First-principles data

Zr6CI14 (space group Cmce) | r2SCAN+rVV10 | average QTAIM charge of Zr: 1.72 e | average QTAIM charge of C: -2.43 e | average QTAIM charge of I: -0.56 e
AgCoO2 (space group P63/mmc), Ag vacancy, site 2a at 0 0 0 | r2SCAN with HSE06 band edges (remark: further charges may be stable) | number of unpaired electrons (q = 0): 1 | number of unpaired electrons (q = -1): 0.00
V2TiO5 (space group Cmcm), (010) surface, 9.6 Å film | r2SCAN | surface electron affinity: 4.20 eV
SrRhGe3 (space group I4mm), Rh 3d core level, reference: rhodium, in space group 225 | r2SCAN | Fermi-level-referenced binding energy (BE): 307.03 eV | core-level shift: -0.17 eV | initial-state core-level shift: -0.60 eV | screening contribution to ΔEB: 0.43 eV
ZrNi6Si4 (space group P-6m2) | r2SCAN+rVV10 | heat of formation: -0.68 eV atom⁻¹
TaNbSi (space group Fmmm) | HSE06 | calculated E_gap: 0.00 eV
NaLaPo2 (space group R-3m) | r2SCAN+rVV10 | convex hull distance ΔE_hull: 0.0 meV atom⁻¹ | cohesive energy per atom: 3.94 eV atom⁻¹ | density ρ: 6.63 g cm⁻³ | heat of formation with spin-orbit effects included: -1.285 eV atom⁻¹
Zr3RhPd2 (space group Cmmm) | r2SCAN | elastic constant C44: 17.0 GPa | elastic constant C55: 43.7 GPa | elastic constant C66: 13.1 GPa
Li5Mg2Cu4Ge4 (space group F-43m) | r2SCAN+rVV10 | modulus of rigidity: 49 GPa | Young's modulus: 119 GPa
TaNbC (space group Pnma) | r2SCAN | average QTAIM charge of Ta: 0.91 e | average QTAIM charge of Nb: 1.08 e | average QTAIM charge of C: -1.99 e
PdAsTe (space group P213) | r2SCAN | ε2 at 0.5 eV excluding the intraband (Drude) term: 73 | ε2 at 0.75 eV excluding the intraband (Drude) term: 21 | ε2 at 1 eV excluding the intraband (Drude) term: 19 | ε2 at 1.25 eV excluding the intraband (Drude) term: 26 | ε2 at 1.5 eV excluding the intraband (Drude) term: 22 | ε2 at 2 eV excluding the intraband (Drude) term: 21
FeAsSe (space group P21/c) | r2SCAN+SOC (remark: The undoped crystal's own electrons and holes change the coefficient by 10 μV/K or more up to 10¹⁹ per cm³ at 600 K and up to 10²⁰ at 900 K, and the second set's often at heavier doping and lower temperature too. Those values, of which some even have their sign reversed, hang on the gap, and on giving electrons and holes the same relaxation time. r2SCAN usually makes a gap too narrow) | intrinsic thermopower along the third most conductive direction at room temperature: -291 μV/K | intrinsic thermopower along the third most conductive direction at 600 K: -157 μV/K | intrinsic thermopower along the third most conductive direction at 900 K: -176 μV/K
Pd7ZnP2Te2 (space group I4/mmm) | r2SCAN | ρλ figure of merit along the worst transport axis: 30.2 ×10⁻¹⁶ Ω m²
Cs3AgTe (space group P63/m), -1% uniaxial strain along [0001] | SevenNet-0 (machine-learned potential) (remark: without LO-TO splitting) | ω_max(Γ): 191 1/cm
C8H5ClN4 (space group P-1), +1% (001) biaxial strain, out-of-plane dimension fixed | DD-r2SCANH (remark: doubtful: a control may not isolate what it is meant to, or may not be quite as described) | calculated minimum direct energy gap: 5.451 eV
In2Ir2O7 (space group Fd-3m) | r2SCAN | unscreened free-electron (Drude) plasma energy: 1.36 eV | lowest bulk plasmon energy: 1.27 eV | transparency window width above the plasmon energy: 0.00 eV | solar-weighted absorptance of an optically thick sample: 75 % | T_lum (film thickness 10 nm): 86 % | absorptive part ε2 of the interband dielectric function averaged from 800 to 2500 nm: 6.6